Compound	Space group	Theory	Result
Li5ZrNAs2	P4/mmm	r²SCAN	unit cell volume (9 atoms) 137.2 Å³
MgAuPtAl	F-43m	PET-OMat-S (machine-learned potential)	cell volume 257.2 Å³; number of formula units Z 4
V2Mo2SSe7	P3m1	rVV10	unit cell volume (12 atoms) 249.8 Å³
HgVCl3	P63/mmc	r²SCAN+U	unit cell volume (Z = 2) 266.2 Å³; volume per atom 26.62 Å³
Nb2CN	P4/mmm	DFT-LDA	unit cell volume (4 atoms) 42.29 Å³; volume per atom 10.57 Å³
Ag4Si	I4/m	r²SCAN	conventional cell volume (10 atoms) 167.9 Å³
Rb4O8ICl3	Imm2	MACE-MPA-0 (machine-learned potential)	cell volume 714.8 Å³; number of formula units Z 2
GaMo4O6	P4/mbm	r²SCAN	volume of the unit cell (Z = 2) 260.0 Å³
Ir4HgGa3	P4/mmm	MACE-MPA-0 (machine-learned potential)	unit cell volume (Z = 1) 120.8 Å³
BaCdSbH	P4/nmm	r²SCAN+rVV10	unit cell volume (Z = 2) 199.9 Å³
PdPtGe2Se2	P21	r²SCAN+rVV10	unit cell volume 221.2 Å³; number of atoms in the cell 12
GdScAl6	Fm-3m	r²SCAN	cell volume V 581.8 Å³; number of formula units Z 4
SrAl2Se4	I422	PET-OMat-S+D3(BJ) (machine-learned potential)	conventional cell volume 364.1 Å³; number of atoms in the cell 14
awaruite (FeNi3)	-	MACE-MPA-0 (machine-learned potential)	conventional cell volume (4 atoms) 44.64 Å³
In2GaPAs2	P3m1	r²SCAN	unit cell volume 308.1 Å³; number of atoms in the cell 12
SnGeS2	Pmc21	DFT-LDA	cell volume (8 atoms) 169.0 Å³